Computed values

[r²SCAN+rVV10] La₄Zn₂O in #139: volume of the unit cell = 372.0 Å³, number of formula units Z = 2
[r2SCAN meta-GGA] BaSn₂BrF₅ in #99: cell volume (Z = 1) = 166.0 Å³, volume per atom = 18.45 Å³
[r²SCAN+rVV10] Pd₂SnS₆ in #164: unit-cell volume = 184.5 Å³, number of formula units Z = 1
[r²SCAN+rVV10] rhombohedral GST-427: unit-cell volume (hexagonal axes, 39 atoms) = 1136 Å³, volume per atom = 29.14 Å³